First-principles data

Task: estimate the DFT (PBEsol) result for half-Heusler TaFeSb.
Answer: formation energy per atom -0.4 eV per atom

Q: What does DFT (r2SCAN) give for Al2Si2O7 (space group C2/m)?
A: The formation energy per atom is -3.1 eV per atom.
As measured, Al2Si2O7 (metakaolinite) has a formation enthalpy of -792.7 kcal/mol (298 K).

Q: What does hybrid DFT (HSE06) give for Li5Mn2P3O6 (space group P2)?
A: The formation energy per atom is -2.0 eV per atom.

Q: What does WC give for Cs2CoCl5F (space group I4mm) (remark: doubtful: it includes the strain energy of another functional's geometry)?
A: The formation energy per atom is -1.6 eV per atom.

Task: estimate the MS-PBEl result for ZrCo$_{2}$As$_{2}$ (space group I4/mmm, no. 139) (remark: doubtful: it includes the strain energy of another functional's geometry).
Answer: formation energy per atom -0.6 eV per atom

Task: estimate the DFT (r2SCAN) result for α-Li$_{3}$N.
Answer: formation energy per atom -0.4 eV per atom
In the lab, it shows a formation enthalpy of -164.6 kJ/mol (298 K).

Q: What does DFT (r2SCAN) give for In2GaAlP4 (space group Pm)?
A: The formation energy per atom is -0.5 eV per atom.

Q: What does PET-OMAD-S (machine-learned potential) give for stannite Cu$_{2}$ZnGeSe$_{4}$ (space group I$\bar{4}$2m, no. 121)?
A: The formation energy per atom is -0.3 eV per atom.